Calculated properties

r²SCAN gives TmZnAl [P63/mmc] a N_5d(EF) of Tm in states/(eV·Tm atom) of 1.17, a N_3d(EF) of Zn in states/(eV·Zn atom) of 0.027 and a N_3p(EF) of Al in states/(eV·Al atom) of 0.42.